[HSE06] Sr2CoAuIn4 [Amm2]: unit cell volume (Z = 2) = 396.2 Å³, volume per atom = 24.76 Å³
[PBEsol] LuScNi4O8 [#12]: unit cell volume (Z = 2) = 300.4 Å³
[PW91] InP: volume of the unit cell = 209.9 Å³, number of atoms in the cell = 8, volume per atom = 26.24 Å³
[SevenNet-0+D3(BJ) (machine-learned potential)] Li2YO6I [#148]: cell volume V (hexagonal axes) = 351.1 Å³, number of formula units Z = 3
[r2SCAN] Mn2Co3PtNi2 [Pmm2]: cell volume (Z = 1) = 97.20 Å³
[r2SCAN] LiPr2OsO6 [P21/c]: unit cell volume = 246.0 Å³, number of atoms in the cell = 20, volume per atom = 12.30 Å³
[r2SCAN+rVV10] Pd2Ir2S5 [#1]: unit cell volume = 1194 Å³, number of atoms in the cell = 72
[PET-OMat-S (machine-learned potential)] Bi2TiAlO6 [#123]: cell volume V = 117.7 Å³, number of atoms in the cell = 10
[PBEsol] Ba2EuReO6 [Fm-3m] (remark: not the ground state): cell volume (Z = 4) = 597.3 Å³
[PET-OMat-S (machine-learned potential)] Mg2Rh6C [#225]: volume of the conventional unit cell = 497.4 Å³, number of atoms in the cell = 36
[r2SCAN+rVV10] SrPdNpSe3 [#11]: unit cell volume (12 atoms) = 310.0 Å³
[MACE-MPA-0 (machine-learned potential)] Hf5In [#65]: volume of the unit cell (Z = 2) = 264.7 Å³
[r2SCAN+rVV10] C15H15ClN4O4 [#2]: volume of the conventional unit cell = 739.4 Å³, number of formula units Z = 2, volume per atom = 9.480 Å³
[r2SCAN-L] Sc2NiAs [Amm2]: unit cell volume = 141.4 Å³, number of atoms in the cell = 8
[PBE] MnP-type MoAs: unit cell volume = 131.6 Å³, number of formula units Z = 4, volume per atom = 16.45 Å³
[r2SCAN+U] Fe5Ti3O12 [#1]: volume of the unit cell (20 atoms) = 209.4 Å³